First-principles data

According to r²SCAN + spin-orbit coupling, Y3PO3 (C2/m, #12) has an electrical conductivity per relaxation time σ/τ of the undoped material in its most conductive direction at 900 K of 0.0023 ×10¹⁸ per Ω m s, a σ2/τ (undoped, 900 K) of 0.00018 ×10¹⁸ per Ω m s and a σ/τ (no doping, third principal direction, T = 900 K) of 7.2e-05 ×10¹⁸ per Ω m s.
At the OFR2 level, YHOSe (P21/m, #11) (-3% biaxial strain in the (001) plane) shows an elastic strain energy of 13.56 meV atom⁻¹ and an average in-plane stress (tensile positive) of -4.365 GPa.
According to DFT-r2SCAN, MgTiPd2Ga2 (P-3m1, #164) has a real part of the dielectric function at 633 nm of -2.3 and an imaginary relative permittivity (2nk) at 633 nm of 21.
At the DFT (LDA) level, Hf4Zr2InBi2 (Amm2, #38) shows a N(E) within ~0.2 eV of EF of 0.369 states/eV per atom.
According to DFT-r2SCAN, Bi2Cu2ZrO4S2 (I4/mmm, #139) has a Vzz at the Bi nucleus of -11.5 ×10²¹ V/m², a Bi quadrupolar asymmetry parameter ηQ of 0.00, a magnitude of CQ(Bi) of 117 MHz, a highest Bi NQR frequency of 19.6 MHz, a Vzz at the Cu nucleus of -0.89 ×10²¹ V/m² and a Cu quadrupolar asymmetry parameter ηQ of 0.00.
According to DFT-HSE06, BSeF (C2/m, #12) has a theoretical minimum direct energy gap of 3.06 eV and a theoretical fundamental gap including spin–orbit effects of 2.81 eV.
According to r²SCAN + spin-orbit coupling, SeF (P1, #1) has a spin splitting ΔEVB of 160 meV and a conduction band spin-splitting energy of 43 meV.
At the r²SCAN+rVV10 level, FrEuBi (P4/nmm, #129) shows a Vzz at the Fr nucleus of 0.66 ×10²¹ V/m², a Fr quadrupolar asymmetry parameter ηQ of 0.84, a Vzz at the Eu nucleus of 6.27 ×10²¹ V/m², a Eu quadrupolar asymmetry parameter ηQ of 0.08, a magnitude of CQ(Eu) of 137 MHz and a highest Eu NQR frequency of 41.0 MHz.
At the DFT-r2SCAN level, FeIr8 (I4/mmm, #139) shows a fractional change in magnetic moment per fractional change in volume of 1.32 and a bulk modulus −V(∂P/∂V) of 341 GPa.
At the DFT-r2SCAN level, Mg2HfPd9 (P4/mmm, #123) shows a theoretical VBM–CBM gap of 0.00 eV.
According to DFT-r2SCAN, Mo3Hg (Pm-3n, #223) has a formation energy per atom of 0.37 eV/atom.
At the r²SCAN + spin-orbit coupling level, conduction electrons in Bi2Se3 (P21/m, #11) (remark: The undoped crystal's own electrons and holes change the coefficient by 10 μV/K or more up to 10¹⁸ per cm³ at 600 K and up to 10¹⁹ at 900 K, and the second set's often at heavier doping and lower temperature too. Those values hang on the gap, and on giving electrons and holes the same relaxation time. r2SCAN usually makes a gap too narrow. HSE06 gives these bands a gap of 0.62 eV) shows a Seebeck coefficient α for a doping density of 1e+18/cm³ at 900 K of -162 μV/K, a Seebeck coefficient α for a doping density of 1e+19/cm³ at 900 K of -258 μV/K, a Seebeck coefficient α for a doping density of 1e+20/cm³ at 900 K of -198 μV/K and a Seebeck coefficient α for a doping density of 1e+21/cm³ at 900 K of -61 μV/K.